ScRh₃P₂ in No. 12 by r2SCAN => Drude plasma frequency 2.22 eV, rms Fermi velocity ⟨v_F²⟩^(1/2) 3.20 ×10⁵ m/s, interconnect figure of merit ρλ 34.3 ×10⁻¹⁶ Ω m², min. plasma freq. 1.11 eV, maximum Drude plasma frequency 2.61 eV, product of resistivity and electron mean free path along the most favourable axis 25.1 ×10⁻¹⁶ Ω m²
Cu₆GaGe in No. 25 by r2SCAN => Drude plasma frequency 7.24 eV, rms Fermi velocity ⟨v_F²⟩^(1/2) 9.27 ×10⁵ m/s, interconnect figure of merit ρλ 9.10 ×10⁻¹⁶ Ω m², min. plasma freq. 6.65 eV, maximum Drude plasma frequency 8.15 eV, product of resistivity and electron mean free path along the most favourable axis 7.63 ×10⁻¹⁶ Ω m²
TiRhGe in No. 62 by r2SCAN => Drude plasma frequency 2.86 eV, rms Fermi velocity ⟨v_F²⟩^(1/2) 2.49 ×10⁵ m/s, interconnect figure of merit ρλ 15.5 ×10⁻¹⁶ Ω m², min. plasma freq. 2.37 eV, maximum Drude plasma frequency 3.22 eV, product of resistivity and electron mean free path along the most favourable axis 12.6 ×10⁻¹⁶ Ω m²
SrCa₂Pd₃Pt₆ in No. 166 by r2SCAN => Drude plasma frequency 3.57 eV, rms Fermi velocity ⟨v_F²⟩^(1/2) 4.08 ×10⁵ m/s, interconnect figure of merit ρλ 17.6 ×10⁻¹⁶ Ω m², min. plasma freq. 1.83 eV, maximum Drude plasma frequency 4.18 eV, product of resistivity and electron mean free path along the most favourable axis 13.1 ×10⁻¹⁶ Ω m²
Zr₆Zn₂₃Si in No. 225 by r2SCAN => Drude plasma frequency 1.96 eV, rms Fermi velocity ⟨v_F²⟩^(1/2) 3.08 ×10⁵ m/s, interconnect figure of merit ρλ 44.1 ×10⁻¹⁶ Ω m²
Zr₄CrBi₂ in No. 140 by r2SCAN => Drude plasma frequency 1.16 eV, rms Fermi velocity ⟨v_F²⟩^(1/2) 2.86 ×10⁵ m/s, interconnect figure of merit ρλ 116 ×10⁻¹⁶ Ω m², min. plasma freq. 1.02 eV, maximum Drude plasma frequency 1.39 eV, product of resistivity and electron mean free path along the most favourable axis 87.5 ×10⁻¹⁶ Ω m²
Y8Ga3Te4Se in R-3m by r2SCAN+rVV10 => Drude plasma frequency 1.92 eV, rms Fermi velocity ⟨v_F²⟩^(1/2) 2.93 ×10⁵ m/s, interconnect figure of merit ρλ 42.4 ×10⁻¹⁶ Ω m², min. plasma freq. 1.66 eV, maximum Drude plasma frequency 2.03 eV, product of resistivity and electron mean free path along the most favourable axis 36.5 ×10⁻¹⁶ Ω m²
SrSbAs in Cm by r2SCAN+rVV10 => Drude plasma frequency 1.01 eV, rms Fermi velocity ⟨v_F²⟩^(1/2) 2.56 ×10⁵ m/s, interconnect figure of merit ρλ 145 ×10⁻¹⁶ Ω m², min. plasma freq. 0.85 eV, maximum Drude plasma frequency 1.26 eV, product of resistivity and electron mean free path along the most favourable axis 108 ×10⁻¹⁶ Ω m²
Y4Ga2Te in I-42d by r2SCAN => Drude plasma frequency 0.86 eV, rms Fermi velocity ⟨v_F²⟩^(1/2) 2.29 ×10⁵ m/s, interconnect figure of merit ρλ 187 ×10⁻¹⁶ Ω m², min. plasma freq. 0.83 eV, maximum Drude plasma frequency 0.90 eV, product of resistivity and electron mean free path along the most favourable axis 159 ×10⁻¹⁶ Ω m²
C14 Laves phase Na2Ba in P63/mmc by r2SCAN => Drude plasma frequency 2.15 eV, rms Fermi velocity ⟨v_F²⟩^(1/2) 3.49 ×10⁵ m/s, interconnect figure of merit ρλ 39.9 ×10⁻¹⁶ Ω m², min. plasma freq. 1.64 eV, maximum Drude plasma frequency 2.36 eV, product of resistivity and electron mean free path along the most favourable axis 34.1 ×10⁻¹⁶ Ω m²
Fe₂ZrIn in No. 51 by r2SCAN => Drude plasma frequency 2.59 eV, rms Fermi velocity ⟨v_F²⟩^(1/2) 2.88 ×10⁵ m/s, interconnect figure of merit ρλ 23.2 ×10⁻¹⁶ Ω m², min. plasma freq. 1.14 eV, maximum Drude plasma frequency 3.10 eV, product of resistivity and electron mean free path along the most favourable axis 16.9 ×10⁻¹⁶ Ω m²
Y3IrAl3Ge2 in P-62m by r2SCAN => Drude plasma frequency 2.78 eV, rms Fermi velocity ⟨v_F²⟩^(1/2) 4.94 ×10⁵ m/s, interconnect figure of merit ρλ 32.4 ×10⁻¹⁶ Ω m², min. plasma freq. 2.56 eV, maximum Drude plasma frequency 3.18 eV, product of resistivity and electron mean free path along the most favourable axis 22.5 ×10⁻¹⁶ Ω m²
Ni₂AgGa in No. 123 by r2SCAN => Drude plasma frequency 3.61 eV, rms Fermi velocity ⟨v_F²⟩^(1/2) 5.23 ×10⁵ m/s, interconnect figure of merit ρλ 20.6 ×10⁻¹⁶ Ω m², min. plasma freq. 3.12 eV, maximum Drude plasma frequency 4.43 eV, product of resistivity and electron mean free path along the most favourable axis 14.6 ×10⁻¹⁶ Ω m²
CaHfRu₆B₄ in No. 47 by r2SCAN => Drude plasma frequency 3.95 eV, rms Fermi velocity ⟨v_F²⟩^(1/2) 3.66 ×10⁵ m/s, interconnect figure of merit ρλ 13.4 ×10⁻¹⁶ Ω m², min. plasma freq. 2.90 eV, maximum Drude plasma frequency 5.30 eV, product of resistivity and electron mean free path along the most favourable axis 8.48 ×10⁻¹⁶ Ω m²
CuAgZn₅ in No. 123 by r2SCAN => Drude plasma frequency 8.82 eV, rms Fermi velocity ⟨v_F²⟩^(1/2) 12.8 ×10⁵ m/s, interconnect figure of merit ρλ 8.31 ×10⁻¹⁶ Ω m², min. plasma freq. 8.36 eV, maximum Drude plasma frequency 9.05 eV, product of resistivity and electron mean free path along the most favourable axis 7.94 ×10⁻¹⁶ Ω m²
Cs₉Tl₄O₃ in No. 197 by r2SCAN => Drude plasma frequency 0.49 eV, rms Fermi velocity ⟨v_F²⟩^(1/2) 0.93 ×10⁵ m/s, interconnect figure of merit ρλ 202 ×10⁻¹⁶ Ω m², current spin polarization 100 %
SrSc2Ni3 in P4/mmm by r2SCAN => Drude plasma frequency 5.08 eV, rms Fermi velocity ⟨v_F²⟩^(1/2) 5.22 ×10⁵ m/s, interconnect figure of merit ρλ 10.4 ×10⁻¹⁶ Ω m², min. plasma freq. 4.11 eV, maximum Drude plasma frequency 5.50 eV, product of resistivity and electron mean free path along the most favourable axis 9.27 ×10⁻¹⁶ Ω m²
AlTeSe₄ in No. 10 by r2SCAN+rVV10 => Drude plasma frequency 2.91 eV, rms Fermi velocity ⟨v_F²⟩^(1/2) 5.22 ×10⁵ m/s, interconnect figure of merit ρλ 32.0 ×10⁻¹⁶ Ω m², min. plasma freq. 1.82 eV, maximum Drude plasma frequency 3.60 eV, product of resistivity and electron mean free path along the most favourable axis 21.4 ×10⁻¹⁶ Ω m²
Hf4Ni2Ga5 in P2/m by r2SCAN => Drude plasma frequency 3.79 eV, rms Fermi velocity ⟨v_F²⟩^(1/2) 4.61 ×10⁵ m/s, interconnect figure of merit ρλ 16.7 ×10⁻¹⁶ Ω m², min. plasma freq. 2.99 eV, maximum Drude plasma frequency 4.74 eV, product of resistivity and electron mean free path along the most favourable axis 11.3 ×10⁻¹⁶ Ω m²
ErNiGe₃ in No. 65 by r2SCAN => Drude plasma frequency 4.20 eV, rms Fermi velocity ⟨v_F²⟩^(1/2) 7.01 ×10⁵ m/s, interconnect figure of merit ρλ 21.1 ×10⁻¹⁶ Ω m², min. plasma freq. 2.58 eV, maximum Drude plasma frequency 4.90 eV, product of resistivity and electron mean free path along the most favourable axis 15.6 ×10⁻¹⁶ Ω m²
Ti₂Cu₄Zn₃ in No. 164 by r2SCAN => Drude plasma frequency 3.34 eV, rms Fermi velocity ⟨v_F²⟩^(1/2) 3.82 ×10⁵ m/s, interconnect figure of merit ρλ 17.6 ×10⁻¹⁶ Ω m², min. plasma freq. 3.30 eV, maximum Drude plasma frequency 3.36 eV, product of resistivity and electron mean free path along the most favourable axis 17.2 ×10⁻¹⁶ Ω m²
Eu3TiO6 in Cmc21 by r2SCAN => Drude plasma frequency 0.32 eV, rms Fermi velocity ⟨v_F²⟩^(1/2) 0.22 ×10⁵ m/s, interconnect figure of merit ρλ 119 ×10⁻¹⁶ Ω m², min. plasma freq. 0.16 eV, maximum Drude plasma frequency 0.41 eV, product of resistivity and electron mean free path along the most favourable axis 69.2 ×10⁻¹⁶ Ω m²
Sr3Ir7Ga2 in R-3m by r2SCAN => Drude plasma frequency 2.25 eV, rms Fermi velocity ⟨v_F²⟩^(1/2) 3.03 ×10⁵ m/s, interconnect figure of merit ρλ 31.3 ×10⁻¹⁶ Ω m², min. plasma freq. 1.59 eV, maximum Drude plasma frequency 2.52 eV, product of resistivity and electron mean free path along the most favourable axis 25.0 ×10⁻¹⁶ Ω m²
FrPtP in No. 14 by r2SCAN+rVV10 => Drude plasma frequency 1.14 eV, rms Fermi velocity ⟨v_F²⟩^(1/2) 2.95 ×10⁵ m/s, interconnect figure of merit ρλ 125 ×10⁻¹⁶ Ω m², min. plasma freq. 0.45 eV, maximum Drude plasma frequency 1.55 eV, product of resistivity and electron mean free path along the most favourable axis 74.3 ×10⁻¹⁶ Ω m²
AcMg₂Pt in No. 63 by r2SCAN => Drude plasma frequency 3.30 eV, rms Fermi velocity ⟨v_F²⟩^(1/2) 4.72 ×10⁵ m/s, interconnect figure of merit ρλ 23.0 ×10⁻¹⁶ Ω m², min. plasma freq. 2.21 eV, maximum Drude plasma frequency 4.26 eV, product of resistivity and electron mean free path along the most favourable axis 14.9 ×10⁻¹⁶ Ω m²
Pt9AuSn2 in P4/mmm by r2SCAN => Drude plasma frequency 4.06 eV, rms Fermi velocity ⟨v_F²⟩^(1/2) 3.53 ×10⁵ m/s, interconnect figure of merit ρλ 11.8 ×10⁻¹⁶ Ω m², min. plasma freq. 3.34 eV, maximum Drude plasma frequency 4.37 eV, product of resistivity and electron mean free path along the most favourable axis 10.5 ×10⁻¹⁶ Ω m²
TaAu₃ in No. 59 by r2SCAN => Drude plasma frequency 3.27 eV, rms Fermi velocity ⟨v_F²⟩^(1/2) 4.71 ×10⁵ m/s, interconnect figure of merit ρλ 22.8 ×10⁻¹⁶ Ω m², min. plasma freq. 2.66 eV, maximum Drude plasma frequency 3.92 eV, product of resistivity and electron mean free path along the most favourable axis 17.3 ×10⁻¹⁶ Ω m²
Ti₂AlSi₂ in No. 127 by r2SCAN => Drude plasma frequency 3.03 eV, rms Fermi velocity ⟨v_F²⟩^(1/2) 3.26 ×10⁵ m/s, interconnect figure of merit ρλ 18.8 ×10⁻¹⁶ Ω m², min. plasma freq. 2.92 eV, maximum Drude plasma frequency 3.24 eV, product of resistivity and electron mean free path along the most favourable axis 16.8 ×10⁻¹⁶ Ω m²
Ca₂NiIrN₂ in No. 136 by r2SCAN => Drude plasma frequency 4.34 eV, rms Fermi velocity ⟨v_F²⟩^(1/2) 5.60 ×10⁵ m/s, interconnect figure of merit ρλ 15.2 ×10⁻¹⁶ Ω m², min. plasma freq. 1.63 eV, maximum Drude plasma frequency 5.19 eV, product of resistivity and electron mean free path along the most favourable axis 10.7 ×10⁻¹⁶ Ω m²
MgAu₃Ge in No. 2 by r2SCAN => Drude plasma frequency 5.54 eV, rms Fermi velocity ⟨v_F²⟩^(1/2) 9.77 ×10⁵ m/s, interconnect figure of merit ρλ 16.8 ×10⁻¹⁶ Ω m², min. plasma freq. 4.00 eV, maximum Drude plasma frequency 7.16 eV, product of resistivity and electron mean free path along the most favourable axis 10.9 ×10⁻¹⁶ Ω m²
HfAuZn in No. 194 by r2SCAN => Drude plasma frequency 4.83 eV, rms Fermi velocity ⟨v_F²⟩^(1/2) 6.27 ×10⁵ m/s, interconnect figure of merit ρλ 13.9 ×10⁻¹⁶ Ω m², min. plasma freq. 4.00 eV, maximum Drude plasma frequency 6.16 eV, product of resistivity and electron mean free path along the most favourable axis 9.39 ×10⁻¹⁶ Ω m²
ScNi₂IrB in No. 123 by r2SCAN => Drude plasma frequency 3.75 eV, rms Fermi velocity ⟨v_F²⟩^(1/2) 4.20 ×10⁵ m/s, interconnect figure of merit ρλ 16.1 ×10⁻¹⁶ Ω m², min. plasma freq. 3.73 eV, maximum Drude plasma frequency 3.76 eV, product of resistivity and electron mean free path along the most favourable axis 16.0 ×10⁻¹⁶ Ω m²